Simulation summary

Task: estimate the r2SCAN+rVV10 result for Sc3Te2Se2 (C2/m).
Answer: energy above the hull (EAH) 15 meV per atom, cohesive energy of the solid 5.00 eV per atom, DOS at E_F 0.32 per eV per atom, γ_band 5.39 mJ/(mol K²), crystal density 5.19 g cm⁻³ and SOC-corrected formation energy -1.697 eV per atom